We ran r2SCAN+rVV10 on Eu1 K1 P1 S4 (P2_1/m) and found that its electron effective mass along [010] is 0.61 m₀, its effective electron mass at 20° to the a direction is 0.89 m₀ and its me* at 4° from [101] is 2.0 m₀.
We ran r2SCAN on Ga1 In1 Sn1 (Fmmm) and found that its plasma frequency ωp is 8.40 eV, its rms Fermi velocity ⟨v_F²⟩^(1/2) is 12.4 ×10⁵ m/s, its ρ0 × λ is 9.01 ×10⁻¹⁶ Ω m², its smallest principal plasma frequency is 7.78 eV, its maximum Drude plasma frequency is 9.10 eV and its ρλ along the most favorable axis is 7.96 ×10⁻¹⁶ Ω m².
We ran r2SCAN on a (21-30)-oriented surface of Ba1 O4 Sn3 (P-62c) (Sn termination above Sn, SnO2 (out of Sn2O2) and 2 O and, on the other side, Sn (out of Sn2O2) termination above Sn and BaO) and found that its mean surface excess energy per unit area is 0.44 J/m^2, its depth of empty surface states below the conduction band minimum is 0.45 eV and its mean tensile surface stress averaged over in-plane directions is 0.0 N/m.
We ran r2SCAN on Ba5 Ga6 O14 (Cmc2_1) and found that its E_form is -2.5 eV atom⁻¹.
We ran r2SCAN with HSE06 band edges on substitutional Al on the C site in 27R-SiC (under growth conditions most conducive to the defect, on the 3a site at (0, 0, 0.03)) and found that its formation energy E_f of the defect with charge +3 for a Fermi level at the top of the valence band is 3.98 eV, its formation energy E_f of the defect with charge +2 for a Fermi level at the top of the valence band is 4.96 eV, its formation energy E_f of the defect with charge +1 for a Fermi level at the top of the valence band is 5.91 eV and its formation energy E_f of the defect with charge -1 for a Fermi level at the top of the valence band is 9.63 eV.
We ran r2SCAN on Al1 Co2 Zr6 (Immm) and found that its magnetic moment per atom is 0.0 Bohr magnetons per atom.
We ran r2SCAN on SiPN3 (P21) and found that its averaged Si self-IFC is 598 N/m, its averaged P self-IFC is 795 N/m and its averaged N self-IFC is 488 N/m.
We ran r2SCAN on Ga4 La1 (I4/mmm) and found that its real part of the relative permittivity at 633 nm is -6.8 and its absorptive part ε2 of the complex permittivity for 633 nm light is 29.
We ran r2SCAN on Ag1 F24 Hg6 In1 O4 Si4 (C2) (without spin polarization) and found that its calculated band gap is 0.2 eV.
When MgCd4O5 (I4/m) is calculated with r2SCAN shifted to the HSE06 gap, the calculated absorption threshold measured from the band-gap energy is 1.38 eV, the absorption threshold for vertical transitions at α = 10 μm⁻¹ is 3.21 eV, the coefficient of direct absorption for 589 nm light is 0.00 per μm and the maximum theoretical PV efficiency for a 0.5-micrometer-thick absorber (direct absorption only) is 3.5 %.
When F6 La1 Mo1 (C2/m) is calculated with r2SCAN+U, the electron DOS mass mde is 42 m₀, the effective DOS Nc (T = 300 K) is 6.7e+21 cm⁻³, the separation between the lowest conduction band and the next one of the same spin is 0.00 eV, the absolute energy difference between the majority- and minority-spin conduction band edges is 0.00 eV, the hole effective mass is 6.2 m₀ and the hole density-of-states effective mass is 5.5 m₀.
When Ni3Cu2Ga8 (Cmmm) is calculated with r2SCAN, the average Bader volume per Ni atom is 13.1 Å³, the average Bader volume per Cu atom is 14.0 Å³ and the average Bader volume per Ga atom is 14.9 Å³.